First-principles data

When titanium dioxide(B) (C2/m) (evaluated at temperature T = 300 K) is calculated with r2SCAN meta-GGA, the lattice thermal conductivity κL in the a direction is 7.5 W/(m K), the lattice thermal conductivity along the b axis is 10 W/(m K) and the LTC along the c-axis is 6.7 W/(m K). In the lab, TiO2 (phase not stated) shows a thermal conductivity of 13 W/(m K) (along c, 273 K). In the lab, TiO2 (rutile, P42/mnm) shows a thermal conductivity of 0.066 W/(cm K) (single crystal, in the basal plane, 350 K).
When AlCrMoO₆ (P4₂nm) (evaluated at temperature T = 300 K) is calculated with r2SCAN+U, the lattice thermal conductivity (kL) is 17 W/(m K), the kL (no isotope scattering) is 17 W/(m K), the κ_lat (grain size 100 nm) is 10 W/(m K), the lattice thermal diffusivity is 5.8 mm²/s, the constant-volume heat capacity is 2.92 MJ/(m³ K) and the heat-capacity-weighted anharmonic linewidth (% of frequency) is 1.3.
We ran r2SCAN meta-GGA on Hf₅Si₄ (P4₁2₁2) (evaluated at temperature T = 300 K) (remark: metallic, and in good metals electrons carry most of the heat; the lattice part leaves out scattering by electrons, so may be too high) and found that its lattice thermal conductivity (kL) is 9.3 W/(m K), its kL (no isotope scattering) is 9.3 W/(m K), its κ_lat (grain size 100 nm) is 4.1 W/(m K), its lattice thermal diffusivity is 4.4 mm²/s, its constant-volume heat capacity is 2.11 MJ/(m³ K) and its heat-capacity-weighted anharmonic linewidth (% of frequency) is 0.68.
We ran r2SCAN meta-GGA on InAl₂N₃ (Cmc2₁) (evaluated at temperature T = 300 K) and found that its lattice thermal conductivity (kL) is 64 W/(m K), its kL (no isotope scattering) is 64 W/(m K), its κ_lat (grain size 100 nm) is 15 W/(m K), its lattice thermal diffusivity is 28 mm²/s, its constant-volume heat capacity is 2.31 MJ/(m³ K) and its heat-capacity-weighted anharmonic linewidth (% of frequency) is 0.36.
When Sr₃NiPtO₆ (R3̄c) (evaluated at temperature T = 300 K) is calculated with r2SCAN+U, the lattice thermal conductivity (kL) is 3.1 W/(m K), the kL (no isotope scattering) is 3.2 W/(m K), the κ_lat (grain size 100 nm) is 2.5 W/(m K), the lattice thermal diffusivity is 1.2 mm²/s, the constant-volume heat capacity is 2.55 MJ/(m³ K) and the heat-capacity-weighted anharmonic linewidth (% of frequency) is 4.4.
We ran r2SCAN meta-GGA on Zn₂GeSiAs₄ (I4̄2m) (evaluated at temperature T = 600 K) and found that its lattice thermal conductivity κL in the a direction is 11 W/(m K), its lattice thermal conductivity along the b axis is 11 W/(m K) and its LTC along the c-axis is 8.4 W/(m K).
When ordered BaTe₀.₇₅S₀.₂₅ (Pmmm) (evaluated at temperature T = 300 K) is calculated with r2SCAN+rVV10, the lattice thermal conductivity κL in the a direction is 1.9 W/(m K), the lattice thermal conductivity along the b axis is 2.3 W/(m K) and the LTC along the c-axis is 1.9 W/(m K).
We ran r2SCAN+U on LiMn₃(HSeO₃)₆(SeO₃)₂ (R3̄) (evaluated at temperature T = 300 K) and found that its lattice thermal conductivity (kL) is 1.3 W/(m K), its kL (no isotope scattering) is 1.3 W/(m K), its κ_lat (grain size 100 nm) is 1.2 W/(m K), its lattice thermal diffusivity is 0.60 mm²/s and its constant-volume heat capacity is 2.17 MJ/(m³ K).
When SrMn₂S₄ (Fdd2) (evaluated at temperature T = 600 K) is calculated with r2SCAN meta-GGA, the lattice thermal conductivity κL in the a direction is 1.6 W/(m K), the lattice thermal conductivity along the b axis is 1.1 W/(m K) and the LTC along the c-axis is 1.2 W/(m K).
We ran r2SCAN+rVV10 on LaInS3 (P21/m) (at 600 K) and found that its lattice thermal conductivity κL in the a direction is 1.2 W/(m K), its lattice thermal conductivity along the b axis is 1.7 W/(m K) and its LTC along the c-axis is 1.1 W/(m K).
When Ba₂MgH₆ (P3̄m1) (evaluated at temperature T = 300 K) is calculated with r2SCAN meta-GGA, the lattice thermal conductivity (kL) is 5.4 W/(m K), the kL (no isotope scattering) is 5.4 W/(m K), the κ_lat (grain size 100 nm) is 3.5 W/(m K), the lattice thermal diffusivity is 3.4 mm²/s, the constant-volume heat capacity is 1.60 MJ/(m³ K) and the heat-capacity-weighted anharmonic linewidth (% of frequency) is 3.3.
We ran r2SCAN meta-GGA on LaAgOTe (P4/nmm) (at 300 K) and found that its lattice thermal conductivity κL in the a direction is 1.7 W/(m K), its lattice thermal conductivity along the b axis is 1.7 W/(m K) and its LTC along the c-axis is 0.68 W/(m K).